Q: What does RS-DDH+SOC give for InBiTa2O8 [P-1] (+0.8% biaxial strain in the (001) plane)?
A: The calculated band gap is 4.6 eV.